Compound	Space group	Method	Unit cell volume [Å³]	Number of atoms in the cell
HGaO2	Pa-3	PBE	124.3	16